Simulation summary

Calculations on Ge$_2$La$_5$Pd$_2$ (Cmce, #64) with DFT-r2SCAN yield an E above hull of 95 meV/atom, an atomisation energy per atom of 4.74 eV/atom, a DOS at E$_F$ of 0.87 per eV per atom, a Sommerfeld constant without mass enhancement of 18.45 mJ/(mol K²) and a ρ$_{calc}$ of 6.98 g/cm3.
With DFT-r2SCAN, we obtain for Ca$_8$MgN$_4$ (I4/m, #87) an E above hull of 56 meV/atom, an atomisation energy per atom of 3.67 eV/atom, a DOS at E$_F$ of 0.24 per eV per atom, a Sommerfeld constant without mass enhancement of 7.3 mJ/(mol K²) and a ρ$_{calc}$ of 2.30 g/cm3.
With r²SCAN+rVV10, we obtain for As$_2$Cs$_2$KMn (Ibam, #72) an E above hull of 52 meV/atom, an atomisation energy per atom of 2.57 eV/atom, a DOS at E$_F$ of 0.24 per eV per atom, a Sommerfeld constant without mass enhancement of 3.42 mJ/(mol K²) and a ρ$_{calc}$ of 4.14 g/cm3.
With DFT-r2SCAN, we obtain for GaPd$_8$Ta$_2$ (Immm, #71) an E above hull of 85 meV/atom, an atomisation energy per atom of 5.13 eV/atom, a DOS at E$_F$ of 0.33 per eV per atom, a Sommerfeld constant without mass enhancement of 8.6 mJ/(mol K²), a ρ$_{calc}$ of 12.45 g/cm3 and a SOC-corrected formation energy of -0.441 eV/atom.
Calculations on Al$_6$La$_2$Pt (P-3m1, #164) with DFT-r2SCAN yield an E above hull of 106 meV/atom, an atomisation energy per atom of 4.52 eV/atom, a DOS at E$_F$ of 0.53 per eV per atom, a Sommerfeld constant without mass enhancement of 11.25 mJ/(mol K²), a ρ$_{calc}$ of 5.68 g/cm3 and a SOC-corrected formation energy of -0.621 eV/atom.
With DFT-r2SCAN, we obtain for Pt$_5$Si$_3$Sr (Cmcm, #63) an E above hull of 10 meV/atom, an atomisation energy per atom of 5.80 eV/atom, a DOS at E$_F$ of 0.33 per eV per atom, a Sommerfeld constant without mass enhancement of 7.02 mJ/(mol K²), a ρ$_{calc}$ of 12.15 g/cm3 and a SOC-corrected formation energy of -0.858 eV/atom.
Calculations on BaCO$_3$ (barium carbonate) (R3m, #160) with DFT-r2SCAN yield a molar heat capacity at constant volume at 50 K of 24.0 J/(mol K), a molar heat capacity at constant volume at 100 K of 51.5 J/(mol K), a molar heat capacity at constant volume at 200 K of 71.5 J/(mol K), a molar heat capacity at constant volume at 298 K of 83.0 J/(mol K), a molar heat capacity at constant volume at 600 K of 104.5 J/(mol K) and a molar heat capacity at constant volume at 1000 K of 115.5 J/(mol K). In experiments on BaCO3 (Pnma), the heat capacity is 85.35 J/(mol K) (298 K).
Calculations on Ag$_3$Sn with 7/18 substitution of Ag atoms by Zn with DFT-r2SCAN (remark: it fails the test of stability) yield a volume change on formation from the elements of -0.952 %, an enthalpy of formation of 0.0537 eV/atom and an energy with respect to the most stable combination of other phases of 0.076 eV/atom.
Calculations on C$_2$SiTi (P6$_3$mc, #186) with PET-OMAD-S (machine-learned potential) yield a lowest zone-center optical phonon frequency (negative if imaginary) of 104.9 cm-1, an isotropically averaged linear thermal expansion coefficient (TEC) at room temperature of 2.095 ppm/°C, a linear thermal expansivity normal to the c-axis at room temperature of 7.540 ppm/°C, a linear thermal expansivity along c at room temperature of -8.794 ppm/°C, an average Grüneisen parameter at room temperature of 0.489 and an isobaric heat capacity C$_p$ at room temperature of 65.32 J/(mol K).
With DFT-r2SCAN, we obtain for ThCrB4 (Pbam) an E above hull of 0.0 meV/atom, an atomisation energy per atom of 6.27 eV/atom, a DOS at E$_F$ of 0.22 per eV per atom, a Sommerfeld constant without mass enhancement of 3.12 mJ/(mol K²), a ρ$_{calc}$ of 8.43 g/cm3 and a SOC-corrected formation energy of -0.570 eV/atom.
Calculations on La8Sb3Te4Se (R-3m) with r²SCAN+rVV10 yield an E above hull of 10 meV/atom, an atomisation energy per atom of 5.23 eV/atom, a DOS at E$_F$ of 0.46 per eV per atom, a Sommerfeld constant without mass enhancement of 17.4 mJ/(mol K²), a ρ$_{calc}$ of 6.41 g/cm3 and a SOC-corrected formation energy of -1.798 eV/atom.
Calculations on Fe$_4$YZn$_8$ (I4/mmm, #139) with DFT-r2SCAN yield an E above hull of 112 meV/atom, an atomisation energy per atom of 2.75 eV/atom, a DOS at E$_F$ of 0.59 per eV per atom, a Sommerfeld constant without mass enhancement of 17.9 mJ/(mol K²) and a ρ$_{calc}$ of 7.30 g/cm3.
Calculations on Nb$_2$PtTi (P4$_2$/mmc, #131) with PBEsol+DMFT yield a Sommerfeld constant of 7.472 mJ/(mol K²).
With DFT-r2SCAN, we obtain for O$_9$ScSe$_3$ (Cc, #9) an E above hull of 86 meV/atom, an atomisation energy per atom of 4.10 eV/atom, a DOS at E$_F$ of 0.03 per eV per atom, a Sommerfeld constant without mass enhancement of 0.9 mJ/(mol K²) and a ρ$_{calc}$ of 3.64 g/cm3.
With DFT-r2SCAN, we obtain for Cd$_2$Rb$_5$Tl$_{11}$ (Amm2, #38) an E above hull of 0.0 meV/atom, an atomisation energy per atom of 1.76 eV/atom, a DOS at E$_F$ of 0.25 per eV per atom, a Sommerfeld constant without mass enhancement of 10.4 mJ/(mol K²), a ρ$_{calc}$ of 7.28 g/cm3 and a SOC-corrected formation energy of -0.186 eV/atom.
Calculations on AcCoO$_6$Ru (P312, #149) with r²SCAN+U yield an E above hull of 10 meV/atom, a DOS at E$_F$ of 0.41 per eV per atom, a Sommerfeld constant without mass enhancement of 8.73 mJ/(mol K²), a ρ$_{calc}$ of 6.81 g/cm3 and a SOC-corrected formation energy of -1.901 eV/atom.
With r²SCAN+U, we obtain for In$_2$O$_6$VZn (P1, #1) a vib. entropy (50 K) of 13 J/(mol K), a vib. entropy (100 K) of 49 J/(mol K), a vib. entropy (200 K) of 130 J/(mol K), a vib. entropy (298 K) of 200 J/(mol K), a vib. entropy (600 K) of 351 J/(mol K) and a vib. entropy (1000 K) of 473 J/(mol K).
With DFT-r2SCAN, we obtain for Ga$_2$Ni$_4$V$_3$ (P-3m1, #164) an E above hull of 30 meV/atom, an atomisation energy per atom of 4.53 eV/atom, a DOS at E$_F$ of 0.48 per eV per atom, a Sommerfeld constant without mass enhancement of 10.08 mJ/(mol K²) and a ρ$_{calc}$ of 8.07 g/cm3.
With r²SCAN+rVV10, we obtain for MnS$_4$V (P2/m, #10) an E above hull of 32 meV/atom, an atomisation energy per atom of 4.35 eV/atom, a DOS at E$_F$ of 0.25 per eV per atom, a Sommerfeld constant without mass enhancement of 3.54 mJ/(mol K²) and a ρ$_{calc}$ of 3.61 g/cm3.
With r²SCAN, harmonic, we obtain for Ca$_4$Pb$_3$Tl (Im-3m, #229) a r2SCAN first phonon gap ω$_{top}$/ω$_{bottom}$ (no gap = 1) of 1.28, a ZPVE (r²SCAN) of 17.7 meV/atom and a vibrational contribution to the entropy at 298 K using the r²SCAN functional of 392.8 J/(mol K).
With PBEsol+DMFT, we obtain for Fe2PdPtTe8 (C2/m) (+2% biaxial strain in the (001) plane) a Sommerfeld constant of 52.46 mJ/(mol K²).
Calculations on Cu$_2$Zn$_{20}$Zr (Fd-3m, #227) with DFT-r2SCAN yield an E above hull of 0.0 meV/atom, an atomisation energy per atom of 1.99 eV/atom, a DOS at E$_F$ of 0.30 per eV per atom, a Sommerfeld constant without mass enhancement of 16.3 mJ/(mol K²) and a ρ$_{calc}$ of 7.73 g/cm3.
Calculations on TaFeP (Pnma) with PBEsol+DMFT yield a Sommerfeld constant of 2.088 mJ/(mol K²).
With DFT-r2SCAN, we obtain for Ca2Ag7 (Cmcm) an E above hull of 0.0 meV/atom, an atomisation energy per atom of 2.91 eV/atom, a DOS at E$_F$ of 0.34 per eV per atom, a Sommerfeld constant without mass enhancement of 7.20 mJ/(mol K²) and a ρ$_{calc}$ of 7.53 g/cm3.
Calculations on Ca$_3$Ge$_2$Zn$_9$ (Immm, #71) with DFT-r2SCAN yield an E above hull of 140 meV/atom, an atomisation energy per atom of 2.21 eV/atom, a DOS at E$_F$ of 0.37 per eV per atom, a Sommerfeld constant without mass enhancement of 12.3 mJ/(mol K²) and a ρ$_{calc}$ of 5.49 g/cm3.
Calculations on Cu$_4$Nb$_3$Si$_4$ (Immm, #71) with DFT-r2SCAN yield an E above hull of 97 meV/atom, an atomisation energy per atom of 5.23 eV/atom, a DOS at E$_F$ of 0.34 per eV per atom, a Sommerfeld constant without mass enhancement of 8.7 mJ/(mol K²) and a ρ$_{calc}$ of 7.11 g/cm3.
With PBEsol+DMFT, we obtain for BaNi$_2$Zn$_3$ (Cmcm, #63) a Sommerfeld constant of 7.692 mJ/(mol K²).
Calculations on Hf$_4$NbS$_8$Te$_2$ (P3m1, #156) (+2% uniaxial strain along [11-20]) with PBEsol+DMFT yield a Sommerfeld constant of 12.62 mJ/(mol K²).
With PBEsol+DMFT, we obtain for Mo (Im-3m) a Sommerfeld constant of 1.526 mJ/(mol K²). In experiments on it, the Sommerfeld coefficient is 1.8 mJ/(mol K²) (bcc).
Calculations on NbPd$_5$Zn (P4/mmm, #123) with DFT-r2SCAN yield an E above hull of 51 meV/atom, an atomisation energy per atom of 4.48 eV/atom, a DOS at E$_F$ of 0.19 per eV per atom, a Sommerfeld constant without mass enhancement of 3.15 mJ/(mol K²) and a ρ$_{calc}$ of 10.47 g/cm3.
With PET-OMAD-S (machine-learned potential), we obtain for GeHfSe (P4/nmm, #129) a 298.15 K entropy of 103.08 J/(mol K).
Calculations on Sr6P2ON (C2/m) with r²SCAN+rVV10 yield an E above hull of 107 meV/atom, an atomisation energy per atom of 4.02 eV/atom, a DOS at E$_F$ of 0.26 per eV per atom, a Sommerfeld constant without mass enhancement of 6.1 mJ/(mol K²) and a ρ$_{calc}$ of 4.15 g/cm3.